DFT results

1. Al$_{3}$GaP$_{2}$As$_{2}$ (I4/mmm): MACE-MPA-0 (machine-learned potential) unit cell volume (16 atoms) 278.8 Å³
2. Sr$_{3}$Ni$_{2}$Cu$_{4}$P$_{6}$ (Immm): r²SCAN unit cell volume 502.5 Å³, number of formula units Z 2
3. TlNpS$_{2}$Cl (P2$_{1}$/m): r²SCAN+rVV10 unit cell volume 288.5 Å³, number of atoms in the cell 10
4. Ni2Pt2GeSi (P4mm): r²SCAN unit cell volume 78.66 Å³, number of formula units Z 1